{"formula": "Sn3F8", "sg": "P21/c, monoclinic", "case": "mobile electrons", "xc": "HSE06 + spin-orbit coupling", "max. power factor/τ (Seebeck magnitude ≥ 100 μV/K, T = 300 K) [×10¹⁰ W/(m K² s)]": 14}
{"formula": "CsHg2TlTe4", "sg": "I222, orthorhombic", "xc": "LAK", "volume per atom [Å³/atom]": 44.7}
{"formula": "Ti3NbS6", "sg": "R-3, rhombohedral", "xc": "r²SCAN", "formation energy from the elements [eV per atom]": -1.50}
{"formula": "BaSrCuO3", "sg": "C2/m, monoclinic", "xc": "r²SCAN+U", "volume per atom [Å³/atom]": 15.7}
{"formula": "VMnAl2", "sg": "F-43m, cubic", "xc": "HSE06", "calculated band gap Eg [eV]": 0.00}
{"formula": "Y8PtIn2", "sg": "C2/m, monoclinic", "xc": "r²SCAN", "number of 4d electrons per yttrium atom in filled states": 2.0, "yttrium 4d band centre (filled states only, Fermi level at zero) [eV]": -1.40, "number of 5d electrons per platinum atom in filled states": 8.9, "platinum 5d band centre (filled states only, Fermi level at zero) [eV]": -3.87, "number of 5s electrons per indium atom in filled states": 1.2, "indium 5s band centre (filled states only, Fermi level at zero) [eV]": -5.81}
{"formula": "RaFe2Se4", "sg": "I4/m, tetragonal", "xc": "r²SCAN+rVV10", "minimum Fe–Se interatomic distance [angstrom]": 2.35, "minimum Ra–Se interatomic distance [angstrom]": 3.52}
{"formula": "pseudobrookite Fe2TiO5", "xc": "HSE06", "calculated band gap Eg [eV]": 3.53, "observed": "band gap = 2.3 eV (pseudobrookite)"}
{"formula": "In2GeS4", "sg": "C2/m", "xc": "r²SCAN", "remark": "has imaginary modes", "ε_inf": 10.2, "optical index n": 3.19, "n_max − n_min": 0.407, "reflectivity below the band gap": 0.273, "electronic polarizability volume [Å³ per formula unit]": 28.2, "ωLO,max [1/cm]": 309}
{"formula": "AgScZrSe4", "sg": "Imma, orthorhombic", "xc": "r²SCAN+rVV10", "formation energy from the elements [eV per atom]": -1.40}
{"formula": "HfTiN", "sg": "P4/nmm, tetragonal", "xc": "r²SCAN", "volume per atom [Å³/atom]": 13.7}
{"formula": "LuGaO3", "sg": "P63cm, hexagonal", "xc": "r²SCAN, averaged at 300 K, over all directions", "average hole effective mass [m_0]": 5.78}
{"formula": "Cs2RbTlBr6", "sg": "P21/c", "xc": "r²SCAN+rVV10", "Rb quadrupolar coupling magnitude [MHz]": 4.50, "highest zero-field quadrupole resonance frequency of the Rb nuclei [MHz]": 2.50, "main component Vzz of the EFG tensor at Tl [×10²¹ V/m²]": 2.60, "quadrupole asymmetry parameter for thallium": 0.66}
{"formula": "Ga3Al4P6As", "sg": "R3m, rhombohedral", "xc": "r²SCAN-L", "harmonic mean of the directional hole effective masses [m_0]": 0.308}
{"formula": "amorphous As44In18S38", "xc": "r²SCAN with HSE06's shift", "remark": "a learned potential made the glass", "refractive index at a wavelength of 1550 nm": 3.044}
{"formula": "La9Mg3Co2", "sg": "P-3m1, trigonal", "xc": "r²SCAN", "spin polarisation at the Fermi level [%]": -3}